Calculated properties

Q: What does r2SCAN+U give for Cu2OF2 (Ibam)?
A: The Néel point is 73 K, the mean-field transition temperature T_MF is 148 K, the Curie–Weiss θ is -72 K, the energy width of the spin-wave spectrum is 96 meV, the max. magnon speed is 22 km s⁻¹ and the lowest spin-wave speed c_min is 5.5 km s⁻¹.

Q: What does r2SCAN+U give for grattarolaite (Fe3O3(PO4))?
A: The Néel point is 203 K, the mean-field transition temperature T_MF is 505 K, the Curie–Weiss θ is -887 K, the energy width of the spin-wave spectrum is 66 meV, the max. magnon speed is 23 km s⁻¹ and the lowest spin-wave speed c_min is 5.2 km s⁻¹.
In the lab, it shows a Néel temperature of 175 K (magnetic susceptibility).

Task: estimate the r2SCAN+U result for GaV2O6 (P42nm).
Answer: Néel point 12 K, mean-field transition temperature T_MF 16 K, Curie–Weiss θ 13 K, energy width of the spin-wave spectrum 12 meV, max. magnon speed 1.6 km s⁻¹ and lowest spin-wave speed c_min 1.1 km s⁻¹

Task: estimate the r2SCAN+rVV10 result for K2NiVSe4 (Fddd).
Answer: Néel point 78 K, mean-field transition temperature T_MF 100 K, Curie–Weiss θ -87 K, energy width of the spin-wave spectrum 60 meV, max. magnon speed 42 km s⁻¹ and lowest spin-wave speed c_min 26 km s⁻¹